Simulation summary

1. orthorhombic AlGdO<sub>3</sub>, temp. 600 K: r2SCAN 100 × F<sub>cubic</sub>/F<sub>harmonic</sub> at classical thermal displacements 17, four-phonon scattering as a percentage of all scattering of heat-carrying phonons 9, coherence contribution to lattice thermal conductivity in percent 19
2. tetragonal Ta<sub>2</sub>Si in I4/mcm, temp. 600 K: r2SCAN 100 × F<sub>cubic</sub>/F<sub>harmonic</sub> at classical thermal displacements 15, four-phonon scattering as a percentage of all scattering of heat-carrying phonons 27, coherence contribution to lattice thermal conductivity in percent 0.00